Computed values

Within DFT (PBEsol), InAl2Sb3 (space group Imm2) is found to have a min. optical phonon freq. at Γ (imag. as negative) of 47.29 cm⁻¹, an average lattice thermal conductivity at 300 K of 14.94 W m-1 K-1 and a direction-averaged lattice contribution to the thermal conductivity at 300 K with every element isotopically pure of 15.05 W m-1 K-1.
AlIn3N3Sb (space group Pmm2, orthorhombic) was studied in r2SCAN meta-GGA, where its min. optical phonon freq. at Γ (imag. as negative) equals 73.20 cm⁻¹.
rhombohedral graphite (C) (space group R-3m, rhombohedral) (-1% uniaxial strain along [11-20]) was studied in rVV10, where its min. optical phonon freq. at Γ (imag. as negative) equals 859.6 cm⁻¹.
Within r²SCAN+D3(BJ), vacancy-ordered double perovskite Cl6Rb2Sn (+2% uniaxial strain along [001]) is found to have a min. optical phonon freq. at Γ (imag. as negative) of 24.71 cm⁻¹, a direction-averaged optical dielectric constant of 2.800 and a directionally averaged long-wavelength refractive index of 1.673. Measurements on unstrained Cl6Rb2Sn (Fm-3m) find a refractive index of 1.658 (at 589 nm).
AlAsIn3P3 (space group Pmm2, orthorhombic) was studied in HSE06 hybrid DFT, where its min. optical phonon freq. at Γ (imag. as negative) equals 66.42 cm⁻¹.
BiBrSe (space group P2_1/m, monoclinic) (+3.38% shear strain between [010] and [100]) was studied in HSE06+D3, where its min. optical phonon freq. at Γ (imag. as negative) equals 31.65 cm⁻¹.
Within r2SCAN meta-GGA, Ag2BaSe2 (space group I4/mmm, tetragonal) is found to have a min. optical phonon freq. at Γ (imag. as negative) of 47.94 cm⁻¹.
Within DFT (PBEsol), SrNa6F8 (space group R-3) is found to have a min. optical phonon freq. at Γ (imag. as negative) of 86.52 cm⁻¹, a direction-averaged optical dielectric constant of 1.957, a directionally averaged long-wavelength refractive index of 1.399 and a signed birefringence (nε − nω) of 0.009.
Within HSE06 hybrid DFT, NbTiZn2 (space group P4/mmm, tetragonal) (-2% uniaxial strain along [100]) is found to have a min. optical phonon freq. at Γ (imag. as negative) of 164.0 cm⁻¹.
Within r2SCAN meta-GGA, Ba2O6SrW (space group C2/m, monoclinic) is found to have a min. optical phonon freq. at Γ (imag. as negative) of 60.05 cm⁻¹, a direction-averaged optical dielectric constant of 4.103 and a directionally averaged long-wavelength refractive index of 2.026.
Within r2SCAN meta-GGA, HP-LaPdSn is found to have a min. optical phonon freq. at Γ (imag. as negative) of 76.47 cm⁻¹.
Within HSE06 hybrid DFT, ScMoN3 (space group Ama2) is found to have a min. optical phonon freq. at Γ (imag. as negative) of 108.3 cm⁻¹.